Computed values

At the PET-OMat-S (machine-learned potential) level, triclinic Ta2Nb2SiP7 (space group No. 1) shows a unit-cell volume (Z = 1) of 196.0 Å³.